YTeCl (space group Pnma, orthorhombic) by r2SCAN+rVV10 -> conventional cell volume (12 atoms) 378.2 Å³, volume per atom 31.52 Å³
silver cadmium iodide (Ag2CdI4) (space group P-42m, tetragonal) by r2SCAN+D3(BJ)-ATM -> conventional cell volume (Z = 1) 261.0 Å³, volume per atom 37.29 Å³
TiCoSi4 (space group Amm2) by PET-OMat-S (machine-learned potential) -> conventional cell volume (12 atoms) 157.9 Å³
Cd3HgTe4 (space group R3m, rhombohedral) by Stillinger-Weber (force field) -> conventional cell volume (hexagonal axes) 813.8 Å³, number of formula units Z 3
Li2FeGeO4 (space group Cm, monoclinic) by r2SCAN+U -> conventional cell volume 292.5 Å³, number of atoms in the cell 32
CsAgSb (space group Cmcm) by r²SCAN -> conventional cell volume (Z = 8) 1000 Å³
ZnHfO3 (space group R3c) by GGA-PBEsol -> conventional cell volume (hexagonal axes) 342.5 Å³, number of atoms in the cell 30, volume per atom 11.42 Å³
Al2TeSe (space group P3m1) by SevenNet-0+D3(BJ) (machine-learned potential) -> conventional cell volume 434.7 Å³, number of formula units Z 4, volume per atom 27.17 Å³
Sc2ZrNiAu2Al3 (space group Amm2, orthorhombic) by r²SCAN -> conventional cell volume (Z = 2) 316.4 Å³
In2AgSb (space group P4/mmm, tetragonal) by MS0 -> conventional cell volume (Z = 1) 94.54 Å³
Hf2Mo3N5 (space group I4/mmm, tetragonal) by LDA -> conventional cell volume (Z = 2) 208.1 Å³, volume per atom 10.40 Å³
calcite-type scandium borate (space group R-3c, rhombohedral) by r²SCAN -> conventional cell volume (hexagonal axes, Z = 6) 300.6 Å³
SrLa2AlC (space group P4/mmm, tetragonal) by MACE-MPA-0 (machine-learned potential) -> conventional cell volume 139.2 Å³, number of atoms in the cell 5
Tl5ScO4 (space group C2/m, monoclinic) by r2SCAN+rVV10 -> conventional cell volume 856.0 Å³, number of atoms in the cell 40
LiAgAl2S4 (space group I-42m, tetragonal) by LAK -> conventional cell volume (16 atoms) 334.1 Å³, volume per atom 20.88 Å³
MgHg2S3 (space group P3m1, trigonal) by AM05 -> conventional cell volume (Z = 2) 297.0 Å³